DFT results

Crystal; Space group; Functional; Temperature coefficient of resistivity at 300 K [% per K]; Specific electrical resistance at 77 K [μΩ-cm]; 8 nm wire resistivity at 300 K along the best of three axes [μΩ-cm]; Current-weighted electron mean free path at 300 K [nm]; Drude momentum relaxation time at 300 K [fs]; Electronic part of the thermal conductivity at 300 K derived from the electrical resistivity via the W–F law [W/(m·K)]
Zr4Sb2AsP; P-3m1; r2SCAN; 0.37; 5.1; 68; 12; 24; 20